When ζ-Ta₄C₃ (R3̄m) is calculated with GGA-PBE, the volume of the unit cell (hexagonal axes, Z = 3) is 260.4 Å³.
When Ni₄GaAl₃ (P4/mmm) is calculated with r2SCAN meta-GGA, the unit cell volume is 94.23 Å³ and the number of formula units Z is 1.
We ran r2SCAN meta-GGA on AgCu₃F₉ (P2₁/m) and found that its cell volume V is 312.3 Å³ and its number of atoms in the cell is 26.
When ordered CdTe₀.₃₇₅Se₀.₆₂₅ (Cm) is calculated with GGA-PBE, the unit cell volume is 1027 Å³ and the number of atoms in the cell is 32.
When Au2RuO5 (Pmma) is calculated with r2SCAN meta-GGA, the cell volume (16 atoms) is 232.8 Å³.
When LiVRhTl (F4̄3m) is calculated with GGA-PBEsol, the conventional cell volume is 238.9 Å³ and the number of atoms in the cell is 16.
We ran GGA-PBE on Li2BiNbO6 (R-3) and found that its unit cell volume (hexagonal axes) is 358.5 Å³ and its number of formula units Z is 3.
We ran GGA-PBE on MgF₂ (Im3̄m) and found that its volume of the conventional unit cell is 1170 Å³ and its number of atoms in the cell is 36.
We ran GGA-PBEsol on Cd2TeS (P-4m2) and found that its unit cell volume is 115.9 Å³, its number of formula units Z is 1 and its volume per atom is 28.97 Å³.
We ran GGA-PBEsol on PdAg4 (Immm) and found that its cell volume V (10 atoms) is 161.6 Å³.
When zinc blende MgO is calculated with GGA-PBE, the unit-cell volume is 97.81 Å³ and the number of formula units Z is 4.
We ran DFT-LDA on AlBP₂ (P3̄m1) and found that its conventional cell volume (8 atoms) is 115.0 Å³.
We ran r2SCAN+rVV10 on Ca₂ZnN (Cmcm) and found that its unit cell volume is 320.5 Å³ and its number of formula units Z is 4.
We ran BEEF-vdW on Ta₂Ru (P4/mmm) and found that its unit cell volume is 100.8 Å³ and its number of formula units Z is 2.
We ran PW91 on Ta₂SiGe (Pmmm) and found that its volume of the unit cell is 66.27 Å³ and its number of formula units Z is 1.
When Co₆PdFe (Pmm2) is calculated with GGA-PBEsol, the unit cell volume is 88.72 Å³, the number of formula units Z is 1 and the volume per atom is 11.09 Å³.
We ran r2SCAN meta-GGA on SrPd2Zn3 (Cmcm) and found that its conventional cell volume is 456.2 Å³, its number of atoms in the cell is 24 and its volume per atom is 19.01 Å³.
We ran r2SCAN meta-GGA on K2LaIO6 (Fm-3m) and found that its volume of the unit cell is 612.8 Å³ and its number of atoms in the cell is 40.
When CaRuO₃ (P6₃22) is calculated with r2SCAN meta-GGA, the unit cell volume (Z = 2) is 132.9 Å³ and the volume per atom is 13.29 Å³.
When Ba₇Al₁₃ (P3̄m1) is calculated with r2SCAN meta-GGA, the unit cell volume (Z = 1) is 545.6 Å³ and the volume per atom is 27.28 Å³.
When AgPtTeO₆ (C2/c) is calculated with r2SCAN meta-GGA, the unit cell volume (36 atoms) is 452.2 Å³.
We ran SevenNet-l3i5+D3(BJ) (machine-learned potential) on ordered In₀.₂₅Ga₀.₅Al₀.₂₅Sb (Fmm2) and found that its unit-cell volume is 959.8 Å³ and its number of atoms in the cell is 32.
When ScCu₂Al₃ (P6/mmm) is calculated with GGA-PBEsol, the unit cell volume is 92.86 Å³ and the number of atoms in the cell is 6.
When Zn₂PbAs₃ (Cm) is calculated with MACE-MPA-0 (machine-learned potential), the conventional cell volume is 308.4 Å³, the number of formula units Z is 2 and the volume per atom is 25.70 Å³.
When TiSi2C3 (Imm2) is calculated with r2SCAN meta-GGA, the volume of the unit cell is 135.0 Å³ and the number of atoms in the cell is 12.
We ran r2SCAN meta-GGA on Sc3P2 (Pnma) and found that its volume of the conventional unit cell is 378.0 Å³ and its number of formula units Z is 4.
When ZrSiGe2 (P3m1) is calculated with GGA-PBE, the conventional cell volume (Z = 2) is 167.7 Å³ and the volume per atom is 20.96 Å³.
When TlCm₃O₆ (Cmc2₁) is calculated with r2SCAN meta-GGA, the unit-cell volume is 614.4 Å³ and the number of atoms in the cell is 40.
We ran r2SCAN meta-GGA on La₃Ni₂B₂N₃ (I4/mmm) and found that its conventional cell volume (20 atoms) is 281.2 Å³ and its volume per atom is 14.06 Å³.
We ran PET-OMat-S (machine-learned potential) on W3NbC3 (Cm) and found that its unit cell volume (14 atoms) is 163.4 Å³.
When ordered Zr₀.₅Ti₀.₅O₂ (P4̄m2) is calculated with GGA-PBEsol, the unit cell volume is 62.40 Å³ and the number of atoms in the cell is 6.
When AcTeBr (Pnma) is calculated with r2SCAN+rVV10, the unit cell volume is 393.5 Å³ and the number of atoms in the cell is 12.